DFT results

We ran PBEsol+DMFT on CaFe₂C₂ (I4/mmm, No. 139) (at p = 2 GPa) and found that its computed band gap is 0.00 eV.
When TiTa2Re2 (I4/mmm) is calculated with DFT-PBEsol, the shear modulus is 122 GPa and the Young's modulus is 317 GPa.
We ran DFT-r2SCAN on CuGa3 (Immm) and found that its plasma frequency is 7.31 eV, its rms Fermi velocity is 10.5 ×10⁵ m/s, its resistivity times mean free path is 10.1 ×10⁻¹⁶ Ω m², its lowest plasma frequency is 6.53 eV, its highest plasma frequency is 7.97 eV and its resistivity times mean free path along best axis is 8.92 ×10⁻¹⁶ Ω m².
When Na₂Nb₂O₅Cl₂ (I4/mmm, No. 139) is calculated with DFT-r2SCAN, the distance to the next valence band is 0.00 eV.
When CuHgSeCl (Pbam) is calculated with r²SCAN+rVV10, the magnetic moment is 0.00 μB/atom.
When free carriers (electrons) in cubic Na₃Bi is calculated with HSE06 + spin-orbit coupling, the highest power factor over relaxation time (with a coefficient of at least 100 microvolt per K, 600 K) is 13 ×10¹⁰ W/(m K² s).
We ran r²SCAN+rVV10 on Ba₅Bi₂OS (P4/mmm, No. 123) and found that its hole mass (in the ab plane) is 0.22 m_e and its hole mass (along c) is 2.5 m_e.
When P3221 SiO2(10-10) on I-42d CuInSe2(101) is calculated with r²SCAN+rVV10, the shortest distance across is 2.00 Å.